Computed values

- Cr2Ga2C (P63/mmc), double counting: fixed, bands: r2scan, kelvin: 600: r²SCAN+DMFT at 600 K with a fixed double counting magnetic ions' share of the states at the poorer edge of the gap by DMFT, taken as 0 if there is no gap or a wide band sets it 0.00 %
- LaRuRh2B (P4/mmm): r²SCAN colour CIELAB (L*) 76, colour CIELAB (a*) -2, colour CIELAB (b*) -4, colour CIELAB (C*) 5
- Tl2Cu2STe (Amm2): r²SCAN formation energy -0.22 eV per atom
- Ba6In5N (R-3c), (10-11) surface, half a plane of N termination above In: r²SCAN work function 2.87 eV
- Fr2NaInF6 (Fm-3m): HSE (remark: without LO-TO splitting) highest zone-center phonon 464 cm⁻¹
- ordered NiGa0.8Al0.2 (P4/mmm): r²SCAN colour CIELAB (L*) 71, colour CIELAB (a*) -7, colour CIELAB (b*) -2, colour CIELAB (C*) 7
- Cu2MgF6 (Pnnm): r²SCAN and HSE06 electronic permittivity 2.21, ionic permittivity 3.45, refractive index 1.49, birefringence 0.062, reflectance below the gap 0.038, electronic polarisability 7.33 Å³ per formula unit
- MnCrNbO6 (P42nm): r²SCAN+U and HSE06 highest polar longitudinal frequency 801 cm-1
- WO(SO4)2 (P21/c): r²SCAN+rVV10 shifted to the HSE06 gap onset of direct absorption at 1 per μm 5.51 eV, calculated onset above band gap 0.05 eV, onset of direct absorption at 10 per μm 5.81 eV, direct absorption at 589 nm 0.00 per μm, efficiency of an ideal solar cell 0.5 μm thick by direct absorption 0.0 %
- C8H11N5O4 (P-1): r²SCAN+rVV10 mean Bader basin volume (C) 7.0 Å³, mean Bader basin volume (H) 4.0 Å³, mean Bader basin volume (O) 17.0 Å³, mean Bader basin volume (N) 15.1 Å³
- CaAl0.25Lu1.75O4 (Pnma), random mixed crystal: r²SCAN mixing energy 30.0 meV/atom, interaction parameter 0.961 eV per shared site, density 7.77 g/cm³, volume above Vegard's law 0.9 %
- CaRh2O4 (Pnma), calculated at 600 K: r²SCAN median speed (heat carriers along the worst direction) 2.5 km/s, median lifetime (heat carriers along the worst direction) 4.4 ps